r2SCAN meta-GGA run on ZrAuAl (space group F-43m) finished: unit cell volume = 249.1 Å³, number of atoms in the cell = 12